At the DFT (r2SCAN) level, Ba$_2$RhPd$_3$Sb$_4$ (P$\bar{4}$m2) shows a states at the Fermi level of 0.56 per eV per atom.

According to DFT (r2SCAN), Ag$_4$ClF$_3$ (Pmmn) has an electron mass (along b) of 0.37 m_e, an electron mass (along a) of 0.38 m_e and an electron mass (along c) of 0.38 m_e.